Q: What does PET-MAD-S 1.6 (machine-learned potential) give for ZnZr₅ (space group P4/mmm, #123)?
A: The cell volume is 131.3 Å³, the number of formula units Z is 1 and the volume per atom is 21.88 Å³.

Q: What does PET-OMAD-S (machine-learned potential) give for Ti₂CuSb₃ (space group P-4m2, #115)?
A: The conventional cell volume is 114.9 Å³ and the number of formula units Z is 1.

Q: What does PET-OMAD-S (machine-learned potential) give for ScAuSe₂ (space group P3m1, #156)?
A: The unit cell volume (4 atoms) is 100.2 Å³.

Task: estimate the r²SCAN result for OsSb₂ (space group I4/mcm, #140).
Answer: cell volume 244.9 Å³, number of atoms in the cell 12 and volume per atom 20.41 Å³